Computed values

When orthorhombic AlIn3P4 in Pmm2 is calculated with PET-OMat-S (machine-learned potential), the volume of the unit cell is 198.8 Å³ and the number of formula units Z is 1.
When monoclinic Pt5Ir in C2/m is calculated with LDA, the volume of the unit cell is 175.5 Å³, the number of atoms in the cell is 12 and the volume per atom is 14.62 Å³.